{"compound": "Mo3Re2C", "space_group": "P4_132, cubic", "method": "r²SCAN", "unit-cell volume (24 atoms) [Å³]": 328.6}
{"compound": "Ta3Mo5", "space_group": "Im-3m, cubic", "method": "mBEEF", "unit-cell volume [Å³]": 255.6, "number of atoms in the cell": 16}
{"compound": "Ga4AlAs5", "space_group": "I-4, tetragonal", "method": "MACE-MPA-0 (machine-learned potential)", "volume of the unit cell [Å³]": 471.6, "number of formula units Z": 2}
{"compound": "TiIrO4", "space_group": "Cmmm", "method": "PBEsol", "unit cell volume [Å³]": 126.1, "number of atoms in the cell": 12}
{"compound": "NaBiSn2O6", "space_group": "R3, rhombohedral", "method": "PBEsol", "volume of the conventional unit cell (hexagonal axes, Z = 3) [Å³]": 390.5, "volume per atom [Å³]": 13.02}
{"compound": "Ra2Cu2VF12", "space_group": "P-1, triclinic", "method": "r2SCAN+U", "volume of the unit cell [Å³]": 239.4, "number of atoms in the cell": 17}
{"compound": "Ag3VO4", "space_group": "R-3, rhombohedral", "method": "r²SCAN", "unit cell volume (hexagonal axes, Z = 6) [Å³]": 669.1, "volume per atom [Å³]": 13.94}
{"compound": "Pb7Se3Te4", "space_group": "R-3m, rhombohedral", "method": "PBEsol", "conventional cell volume (hexagonal axes, 42 atoms) [Å³]": 1309, "volume per atom [Å³]": 31.18}
{"compound": "RbTiO(AsO4)", "space_group": "Pna21", "method": "RPBE", "unit cell volume [Å³]": 1036, "number of atoms in the cell": 64}
{"compound": "Ti3Co", "space_group": "Immm, orthorhombic", "method": "r²SCAN", "unit cell volume (8 atoms) [Å³]": 118.2, "volume per atom [Å³]": 14.78}
{"compound": "Y2MgCu2", "space_group": "P4/mbm, tetragonal", "method": "r²SCAN", "cell volume V (10 atoms) [Å³]": 215.7}
{"compound": "La4ZrAs5", "space_group": "I4, tetragonal", "method": "r2SCAN+rVV10", "unit cell volume (20 atoms) [Å³]": 544.0}
{"compound": "InAsO4", "space_group": "I4_1/a, tetragonal", "method": "r²SCAN", "unit-cell volume [Å³]": 261.1, "number of atoms in the cell": 24}
{"compound": "AgCuAl2S4", "space_group": "I-42m, tetragonal", "method": "r²SCAN", "conventional cell volume [Å³]": 314.4, "number of atoms in the cell": 16}
{"compound": "B2 VRu", "space_group": "Pm-3m", "method": "PBEsol", "unit cell volume (Z = 1) [Å³]": 26.19, "volume per atom [Å³]": 13.10}
{"compound": "Ni4N", "space_group": "Pm-3m", "method": "PBEsol", "unit cell volume (5 atoms) [Å³]": 49.56}
{"compound": "CsNaCu6S4", "space_group": "R3m, rhombohedral", "method": "r²SCAN", "volume of the conventional unit cell (hexagonal axes) [Å³]": 943.6, "number of formula units Z": 3, "volume per atom [Å³]": 26.21}
{"compound": "Ge5S3Se7", "space_group": "P3m1, trigonal", "method": "LDA", "volume of the unit cell [Å³]": 311.2, "number of formula units Z": 1, "volume per atom [Å³]": 20.75}
{"compound": "TaTi", "space_group": "P4/nmm, tetragonal", "method": "SCAN", "conventional cell volume [Å³]": 69.08, "number of formula units Z": 2}
{"compound": "MoWPt10", "space_group": "C2/m, monoclinic", "method": "HSE06", "cell volume [Å³]": 363.2, "number of formula units Z": 2}
{"compound": "Pb7S4Se3", "space_group": "R3m, rhombohedral", "method": "LDA", "unit cell volume (hexagonal axes) [Å³]": 1116, "number of atoms in the cell": 42, "volume per atom [Å³]": 26.57}
{"compound": "Mg2NiCu", "space_group": "Fm-3m, cubic", "method": "PET-OMat-S (machine-learned potential)", "conventional cell volume [Å³]": 235.5, "number of formula units Z": 4}
{"compound": "PbGe2Si7", "space_group": "R3m, rhombohedral", "method": "PBEsol", "unit cell volume (hexagonal axes, Z = 3) [Å³]": 663.2}
{"compound": "Nb3Ni2", "space_group": "I4/mmm, tetragonal", "method": "r²SCAN", "unit cell volume (Z = 2) [Å³]": 151.1}
{"compound": "Hg4SeS3", "space_group": "Pm", "method": "r2SCAN+rVV10", "unit cell volume [Å³]": 200.6, "number of formula units Z": 1}
{"compound": "Sr6Ca5Mg", "space_group": "Immm, orthorhombic", "method": "r²SCAN", "volume of the unit cell (24 atoms) [Å³]": 1139}
{"compound": "Sc2InN3", "space_group": "Immm, orthorhombic", "method": "PET-OMAD-S (machine-learned potential)", "cell volume V (Z = 2) [Å³]": 139.4}
{"compound": "orthorhombic Sr2Si", "method": "HSE06", "unit-cell volume (Z = 4) [Å³]": 400.6, "volume per atom [Å³]": 33.38}
{"compound": "LiAlTe2", "space_group": "I-42d, tetragonal", "method": "PBE+D3(BJ)", "cell volume V [Å³]": 461.5, "number of atoms in the cell": 16}
{"compound": "Ge4Te3Se", "space_group": "Pm-3m, cubic", "method": "PBE", "unit cell volume [Å³]": 207.6, "number of formula units Z": 1}
{"compound": "FeS", "space_group": "P4/nmm", "method": "HSE06+D3(BJ)", "volume of the unit cell [Å³]": 59.12, "number of formula units Z": 2, "volume per atom [Å³]": 14.78}
{"compound": "Y5B", "space_group": "R-3m, rhombohedral", "method": "HSE06", "conventional cell volume (hexagonal axes, Z = 3) [Å³]": 529.6, "volume per atom [Å³]": 29.42}